FeSbSe (P2_1/c), evaluated at temperature T = 600 K; DFT (r2SCAN); cubic anharmonic force as a percentage of the harmonic force at classical thermal displacements: 18; percent of heat-carrying phonon scattering due to four-phonon processes: 4; percentage of κ_lat carried by phonon coherences: 2
Bi4Ti3O12 (Cc), evaluated at temperature T = 300 K; DFT (r2SCAN); cubic anharmonic force as a percentage of the harmonic force at classical thermal displacements: 14; percent of heat-carrying phonon scattering due to four-phonon processes: 20; percentage of κ_lat carried by phonon coherences: 73
Cs2Au2TiTe4 (C222), evaluated at temperature T = 300 K; r²SCAN+rVV10; cubic anharmonic force as a percentage of the harmonic force at classical thermal displacements: 24; percent of heat-carrying phonon scattering due to four-phonon processes: 12; percentage of κ_lat carried by phonon coherences: 13
Sr4BiAsO (I4mm), at 300 K; r²SCAN+rVV10; cubic anharmonic force as a percentage of the harmonic force at classical thermal displacements: 17; percent of heat-carrying phonon scattering due to four-phonon processes: 10; percentage of κ_lat carried by phonon coherences: 6
CaTe2O5 (Pbcn), evaluated at temperature T = 300 K; DFT (r2SCAN); cubic anharmonic force as a percentage of the harmonic force at classical thermal displacements: 17; percent of heat-carrying phonon scattering due to four-phonon processes: 20; percentage of κ_lat carried by phonon coherences: 25
Bi2Mo3O12 (P2_1/c), evaluated at temperature T = 300 K; DFT (r2SCAN); cubic anharmonic force as a percentage of the harmonic force at classical thermal displacements: 14; percent of heat-carrying phonon scattering due to four-phonon processes: 17; percentage of κ_lat carried by phonon coherences: 59
Nb2PS10 (P2_12_12), evaluated at temperature T = 300 K; r²SCAN+rVV10; cubic anharmonic force as a percentage of the harmonic force at classical thermal displacements: 15; percent of heat-carrying phonon scattering due to four-phonon processes: 10; percentage of κ_lat carried by phonon coherences: 11
ZnGaPS (R3m), evaluated at temperature T = 300 K; DFT (r2SCAN); cubic anharmonic force as a percentage of the harmonic force at classical thermal displacements: 17; percent of heat-carrying phonon scattering due to four-phonon processes: 10; percentage of κ_lat carried by phonon coherences: 0.00
MnZrSe3 (C2/m), evaluated at temperature T = 300 K; DFT (r2SCAN); cubic anharmonic force as a percentage of the harmonic force at classical thermal displacements: 22; percent of heat-carrying phonon scattering due to four-phonon processes: 14; percentage of κ_lat carried by phonon coherences: 20
CuPt2S4 (P2/m), evaluated at temperature T = 600 K; DFT (r2SCAN); cubic anharmonic force as a percentage of the harmonic force at classical thermal displacements: 20; percent of heat-carrying phonon scattering due to four-phonon processes: 16; percentage of κ_lat carried by phonon coherences: 5
ilmenite-type ZnTiO3 (R-3), evaluated at temperature T = 600 K; DFT (r2SCAN); cubic anharmonic force as a percentage of the harmonic force at classical thermal displacements: 21; percent of heat-carrying phonon scattering due to four-phonon processes: 22; percentage of κ_lat carried by phonon coherences: 27
RbAu3S2 (P-3m1), evaluated at temperature T = 300 K; r²SCAN+rVV10; cubic anharmonic force as a percentage of the harmonic force at classical thermal displacements: 24; percent of heat-carrying phonon scattering due to four-phonon processes: 25; percentage of κ_lat carried by phonon coherences: 18